Computed values

r2SCAN meta-GGA gives Zr5C4O (R-3m) a cell volume (hexagonal axes, Z = 3) of 388.5 Å³ and a volume per atom of 12.95 Å³. revPBE predicts that orthorhombic indium tantalate (Cmcm) has a cell volume (Z = 4) of 377.6 Å³ and a volume per atom of 15.73 Å³.